According to DFT (r2SCAN), the (11$\bar{2}$0) MoMg$_3$O$_6$ surface [#146] has a surface electron affinity (semilocal DFT) of 4.90 eV and a surface ionisation potential from a semi-local functional of 7.71 eV.

According to DFT (r2SCAN), MoLaO$_5$ [#14] has a density of 4.56 g/cm3, a formation energy with respect to competing phases of 59 meV atom⁻¹ and a cohesion energy of 6.03 eV/atom.

According to DFT (r2SCAN), La3Mg3Ru2 [C2/m] has an average volume per atom of 25.8 Å^3/atom.

At the phonons at Γ and the response to a field (r2SCAN+rVV10) level, InSe$_2$ [#12] shows a total (electronic + ionic) dielectric constant passed to AMSET of 14.2 and an effective polar optical phonon energy of 23 meV.

At the DFT (r2SCAN) level, Sn$_3$In$_4$O$_{12}$ [#1] (at 300 K) shows a cubic anharmonic force as a percentage of the harmonic force at classical thermal displacements of 14, a four-phonon scattering as a percentage of all scattering of heat-carrying phonons of 20 and a wave-like tunneling share of κ$_L$ in percent of 19.

According to DFT (r2SCAN), V$_2$SrO$_6$ [#62] has an average linear coefficient of thermal expansion (CTE) at 100 K of 6.5 ppm/°C, an average linear coefficient of thermal expansion (CTE) at 200 K of 9.9 ppm/°C, an average linear coefficient of thermal expansion (CTE) at 300 K of 11.2 ppm/°C, an average linear coefficient of thermal expansion (CTE) at 400 K of 11.9 ppm/°C, an average linear coefficient of thermal expansion (CTE) at 500 K of 12.2 ppm/°C and an average linear coefficient of thermal expansion (CTE) at 700 K of 12.6 ppm/°C.

At the DFT (r2SCAN) level, YZr3Pt4Sn3Sb [P-43m] shows a calculated Kane energy at the minimum direct band gap of 0.00 eV.

According to DFT (r2SCAN), interstitial N (N$_{\mathrm{i}}$) in InTi$_2$N [#194] has an interstitial nitrogen binding energy of 0.11 eV, a volume change on inserting one N atom of 13.2 Å^3 and a Δμ$_{tot}$ of the cell upon incorporation of a single N atom of 0.25 μB.

According to r2SCAN+rVV10, TiCuBiO$_4$ [#39] has a density of 7.17 g/cm3, a formation energy with respect to competing phases of 39 meV atom⁻¹ and a cohesion energy of 5.32 eV/atom.

According to r2SCAN with spin–orbit coupling, IrCo$_2$Fe [#123] has a magnetic polarization J (spin only) of 1.87 T.

According to DFT (r2SCAN), BaPd6O12 [C2/m] has a mean Bader charge on barium atoms of 1.69 e, a mean Bader charge on palladium atoms of 1.44 e and a mean Bader charge on oxygen atoms of -0.86 e.

According to DFT (r2SCAN), BeLi$_2$Cl$_4$ [#62] has an elastic constant C$_{11}$ of 42.5 GPa, an elastic constant C$_{12}$ of 16.9 GPa, an elastic constant C$_{13}$ of 13.3 GPa, an elastic constant C$_{22}$ of 41.5 GPa, an elastic constant C$_{23}$ of 13.7 GPa and an elastic constant C$_{33}$ of 69.9 GPa.

Experimentally, KAl2(PO4)2(OH)·4H2O (Pba2) has a density of 2.45 g/cm³ (minyulite, specific gravity). At the r2SCAN+rVV10 level, minyulite (KAl$_2$(PO$_4$)$_2$(OH)·4H$_2$O) shows a shear elastic modulus of 40.1 GPa, a tensile modulus of 98.6 GPa, a negative ratio of transverse to axial strain of 0.23, a density of 2.51 g/cm3, an inverse volume compressibility of 59.2 GPa and an elastic anisotropy (universal index) of 0.35.

At the DFT (r2SCAN) level, iron-tungsten-silicon-boron metallic glass (69 at.% Fe, 5 at.% W, 15 at.% Si and 11 at.% B) (remark: a learned potential made the glass) shows a density of 7.777 g/cm3, a CN_avg of 12.201, a bond length (mean) of 2.531 Å and an E$_{form}$ of -0.011 eV/atom.

At the hybrid DFT (HSE06) level, CsScS$_2$O$_8$ [#164] shows a calculated direct band gap of 6.23 eV and a calculated band-gap energy (incl. SOC) of 6.20 eV.

At the r2SCAN+rVV10 level, AlCsH [#166] shows a calculated band gap of 0.12 eV.

According to DFT (r2SCAN), In$_2$Zn$_2$O$_5$ [#160] has an elastic constant C$_{11}$ of 236 GPa, an elastic constant C$_{12}$ of 161 GPa, an elastic constant C$_{13}$ of 96.1 GPa, an elastic constant C$_{33}$ of 224 GPa, an elastic constant C$_{44}$ of 47.2 GPa and an elastic constant C$_{14}$ of 0.1 GPa.

According to DFT (r2SCAN), Ga$_3$PdMg$_2$ [#25] has an elastic constant C$_{44}$ of 49.3 GPa, an elastic constant C$_{55}$ of 6.7 GPa and an elastic constant C$_{66}$ of 20.3 GPa.

At the DFT (r2SCAN) level, MgCdZn2S4 [I-4] shows an E$_f$ of -1.09 eV/atom.

According to DFT (r2SCAN), Ru$_4$Ta$_3$Mg [#139] has an electric field gradient V$_{zz}$ at Mg of 0.05 ×10²¹ V/m², an EFG asymmetry (Mg) of 0.00, an absolute value of the nuclear quadrupole coupling constant of magnesium of 0.254 MHz, a highest Mg NQR frequency of 0.076 MHz, an electric field gradient V$_{zz}$ at Ru of 0.21 ×10²¹ V/m² and an EFG asymmetry (Ru) of 0.94.

At the DFT (r2SCAN) level, Zr$_{10}$C$_9$ [#15] shows an elastic constant C$_{46}$ of -7.0 GPa.

At the r2SCAN+U level, VMnF$_6$ [#2] shows a c$_V$(298 K) of 0.759 J/(g K).

According to DFT (r2SCAN), AuPdV [#15] has an average volume per atom of 15.4 Å^3/atom.

According to r2SCAN with HSE06 band edges, a Li interstitial (Li$_{\mathrm{i}}$) in Rh2O3(II)-type Al$_2$O$_3$ (in the growth that favours it most) (remark: further charges may be stable) has an energy of formation for net charge +1 with the electron chemical potential at the VBM of 0.86 eV.

According to r2SCAN+U+rVV10, MoSe$_2$Cl$_{12}$ [#43] has an average electron effective mass of 20.00 mₑ.

According to r2SCAN+rVV10, R-3m Sb(0001) on Im-3m Ta(110) has an interfacial work of separation of 1.86 J/m2, a minimum interfacial distance of 2.72 Å and a ΔΦ (Sb relative to Ta) of -0.861 eV.

At the r2SCAN with spin–orbit coupling level, electrons in the conduction band of Nb$_3$Sc$_{11}$O$_{24}$ [#1] (remark: The electrons are so heavy that they may hop rather than move in bands, which the calculation assumes) shows a Seebeck coefficient (1e+18 cm⁻³ doping, 900 K) of -780 μV K⁻¹, a Seebeck coefficient (1e+19 cm⁻³ doping, 900 K) of -581 μV K⁻¹, a Seebeck coefficient (1e+20 cm⁻³ doping, 900 K) of -382 μV K⁻¹ and a Seebeck coefficient (1e+21 cm⁻³ doping, 900 K) of -180 μV K⁻¹.

According to DFT (r2SCAN), TaTi$_3$Sc$_2$N$_6$ [#12] has a dip position in the reflection spectrum of 430 nm and a R at the reflectance dip of 12 %.

At the DFT (r2SCAN) level, PdIrRh [#164] shows a 4d orbital population per Rh atom (occupied states) of 8.1, a DOS-weighted average of E − E$_F$ over occupied Rh 4d states of -2.95 eV, a 5d orbital population per Ir atom (occupied states) of 7.8, a DOS-weighted average of E − E$_F$ over occupied Ir 5d states of -4.00 eV, a 4d orbital population per Pd atom (occupied states) of 9.3 and a DOS-weighted average of E − E$_F$ over occupied Pd 4d states of -2.81 eV.

At the DFT (r2SCAN) level, the (100) GaAgS$_2$ surface [#14] shows a specific surface energy of 0.32 J/m2.

At the r2SCAN+U level, AgCrO2 [P2/c] (at 600 K) shows a median free path of the heat carriers of 20 nm, a median group velocity v$_g$ of the heat carriers of 4.0 km/s and a median τ$_{ph}$ (heat carriers) of 4.8 ps.

At the r2SCAN+rVV10 level, SnCdNa$_2$S$_4$ [#82] shows a Pugh ratio (K/G) of 3.78, a speed of longitudinal sound waves of 3.37 km/s, a transverse elastic wave velocity v$_t$ of 1.49 km/s, a Debye sound velocity v$_D$ of 1.68 km/s, a θ$_{Debye}$ of 169 K and a κ$_L$,min of 0.40 W/m-K.